Cl$_{12}$IrRb$_4$Sb (No. 123), 193Ir Mössbauer effect
functional: r2SCAN+rVV10
isomer shift at Ir nuclei with respect to a metallic Ir absorber: -1.72 mm/s

hexagonal SrIn$_2$P$_2$(10-10)/cubic BaSnO$_3$(110)
functional: r2SCAN+rVV10 with HSE06 band edges
VBM of SrIn$_2$P$_2$ relative to BaSnO$_3$: 3.17 eV
CBM of SrIn$_2$P$_2$ relative to BaSnO$_3$: 1.59 eV

Ibam Ti6Ge5(110) on Immm Na2PtO2(011)
functional: r2SCAN+rVV10 with HSE06 band edges
remark: this method failed a lab check: a barrier's change between two metals on one substrate
barrier height Φ$_{Bn}$: 1.18 eV
barrier height Φ$_{Bp}$: 2.01 eV

C$_{14}$H$_{18}$Cu$_2$N$_2$O$_{14}$ (No. 2)
functional: r2SCAN+rVV10 shifted to the HSE06 gap
photon energy at which the direct absorption coefficient reaches 1 μm⁻¹: 3.73 eV
calculated energy difference ΔE (absorption onset minus band gap): 0.01 eV
photon energy at which the direct absorption coefficient reaches 10 μm⁻¹: 4.25 eV
α at 589 nm (direct transitions only): 0.00 per μm
limiting efficiency of a 0.5-micrometre-thick solar cell based on the direct absorption spectrum: 0.2 %